| Formula | Symmetry | Case | Method | Remark | Result |
|---|---|---|---|---|---|
| cubic SiN2 | Pa-3 | S dopant on a N site | r2SCAN with HSE06 band edges | - | ZPL (h⁺ capture at q = 0) 4.37 eV; lattice relaxation energy for hole capture by the 0 charge state 1.45 eV; average phonon energy ⟨ħω⟩ for hole trapping at a defect of charge 0 85 meV; lower bound on the electron–phonon coupling strength (Huang–Rhys S) for hole capture at defect charge 0 17.1; classical activation barrier to radiationless hole capture at a centre of charge 0 1.46 eV; emission peak energy for radiative hole capture in charge state 0 2.92 eV |
| monoclinic Li4SeO5 | C2/c | missing O atom, Wyckoff position 8f (0.18, 0.33, 0.66) | r2SCAN with HSE06 band edges | further charges may be stable | zero-phonon line for electron capture in charge state +1 2.43 eV; dFC (electron capture, initial charge state +1) 1.59 eV; ⟨ħω⟩ (e⁻ capture, initial q = +1) 60 meV; Huang–Rhys factor S (lower bound, electron capture, q = +1) 26.6; classical energy barrier to non-radiative electron capture by the defect in charge state +1 0.11 eV; peak photon energy emitted if electron capture by the +1 charge state is radiative 0.84 eV |